First-principles data

Q: What does r2SCAN give for YMgZr2Ir4 [R-3m, no. 166]?
A: The principal EFG component Vzz at the Y site is 0.35 ×10²¹ V/m², the (Vxx − Vyy)/Vzz at the Y site is 0.00, the principal EFG component Vzz at the Mg site is -0.22 ×10²¹ V/m², the (Vxx − Vyy)/Vzz at the Mg site is 0.00, the magnitude of the Mg quadrupole coupling constant is 1.04 MHz and the highest Mg NQR frequency is 0.312 MHz.

Task: estimate the r2SCAN result for MgPt2Al2 [Pmmn, no. 59].
Answer: principal EFG component Vzz at the Mg site 1.56 ×10²¹ V/m², (Vxx − Vyy)/Vzz at the Mg site 0.54, magnitude of the Mg quadrupole coupling constant 7.50 MHz and highest Mg NQR frequency 2.14 MHz

Q: What does r2SCAN give for Ag2AlSnS4 [I-4, no. 82]?
A: The principal EFG component Vzz at the Al site is 0.20 ×10²¹ V/m², the (Vxx − Vyy)/Vzz at the Al site is 0.00, the magnitude of the Al quadrupole coupling constant is 0.701 MHz, the highest Al NQR frequency is 0.210 MHz, the principal EFG component Vzz at the Sn site is -2.52 ×10²¹ V/m² and the (Vxx − Vyy)/Vzz at the Sn site is 0.00.

Task: estimate the r2SCAN result for BaLaPd2Zn2 [P-3m1, no. 164].
Answer: principal EFG component Vzz at the Zn site 7.42 ×10²¹ V/m², (Vxx − Vyy)/Vzz at the Zn site 0.00, magnitude of the Zn quadrupole coupling constant 21.9 MHz and highest Zn NQR frequency 6.56 MHz